Computed values

Compound & Symmetry & Method & Unscreened Drude plasma energy [eV] & Lowest of the three principal unscreened plasma energies [eV] & Lowest bulk plasmon energy [eV] & Extent of the optically clear region above the plasmon energy [eV] & Percentage of solar radiation absorbed by an opaque slab [%] & Fraction of daylight transmitted by a 10-nm-thick film [%] \\
\hline
tetragonal Eu$_{2}$O$_{2}$Te & I4/mmm & r2SCAN meta-GGA & 2.08 & 0.51 & 1.88 & 1.77 & 67 & 94 \\